First-principles data

According to DFT (r2SCAN), Pr2Mn3Sb4S12 in P-1 has an electrons per atom (filled shells, S 3p) of 4.8 and a band centre from the valence band top (filled shells, S 3p) of -2.99 eV.